Computed values

Compound & Space group & System & Method & Remark & Calculated E_gap [eV] \\
\hline
triclinic C15H17IO3 & P-1 & - & HSE06 & - & 4.2 \\
tetragonal Al2As2BiGa & I-4m2 & - & LDA & - & 0.3 \\
tetragonal O3Se & P-421c & external pressure of 6 GPa & evGW0@r2SCAN & - & 5.4 \\
hexagonal intermetallic Mn3Ni & P63/mmc & - & mBEEF & - & 0.0 \\
cubic intermetallic Ti3Ag & Pm-3n & - & HISS & - & 0.0 \\
spinel GeNi2O4 & - & external pressure of 2.5 GPa & DD-r2SCANH & - & 3.9 \\
hexagonal aluminum tin carbide Al4SnC4 & P63mc & - & r2SCAN & - & 1.0 \\
triclinic BiCs15O16P4Se4 & P1 & - & HSE06 & - & 2.1 \\
rhombohedral magnesium zinc tungsten oxide MgZn2WO6 & R3 & - & HSE06 & - & 4.2 \\
RbGeCl2F & P21/m & - & HSE06 & - & 5.3 \\
rhombohedral rubidium dysprosium sulfide RbDyS2 & R-3m & - & GW (G0W0@r2SCAN) & 4f levels left out & 4.0 \\
tetragonal BrI2K7O2 & I4/mmm & - & r2SCAN+rVV10 & - & 1.6 \\